Calculated properties

r2SCAN gives tetragonal In3Ga12Sn [P4/mmm] a 5s-projected electron count per In site in the occupied bands of 1.1, an occupied In 5s band center relative to the Fermi level of -4.71 eV, a 5p-projected electron count per In site in the occupied bands of 1.7, an occupied In 5p band center relative to the Fermi level of -4.20 eV, a 4s-projected electron count per Ga site in the occupied bands of 1.3 and an occupied Ga 4s band center relative to the Fermi level of -5.24 eV.